crystal & symmetry & case & functional & rise of the phonon-limited resistivity with temperature at 300 K in r2SCAN, with any correction for spin-orbit coupling [% per K] \\
\hline
rhombohedral CsAu2In3 & R-3m & spin-orbit: if heavy & Ziman's formula (on r2SCAN's electron-phonon coupling, with PBEsol's spin-orbit correction) & 0.341 \\
orthorhombic Sc4Bi3Te & Cmmm & - & Ziman's formula (on r2SCAN's electron-phonon coupling, with PBEsol's spin-orbit correction) & 0.362 \\
orthorhombic La3HgO & Imma & - & Ziman's formula (on r2SCAN's electron-phonon coupling, with PBEsol's spin-orbit correction) & 0.351 \\
Ti4TaC4 & C2/m & spin-orbit: if heavy & Ziman's formula (on r2SCAN's electron-phonon coupling, with PBEsol's spin-orbit correction) & 0.494 \\